Task: estimate the r2SCAN+SOC result for CsLaHgTe3 (Cmcm).
Answer: valence-band spin splitting 0.00 meV, spin-splitting coefficient α$_{VB}$ 0.00 eV Å, conduction-band spin splitting Δ$_c$ 0.00 meV and conduction-band spin-splitting coefficient α 0.00 eV Å